First-principles data

Q: What does PBEsol+DMFT give for TaFeRhZn in F-43m?
A: The Sommerfeld constant is 1.776 mJ/(mol K²).

Q: What does PBEsol+DMFT give for BaNi3Li2 in P6/mmm?
A: The Sommerfeld constant is 10.386 mJ/(mol K²).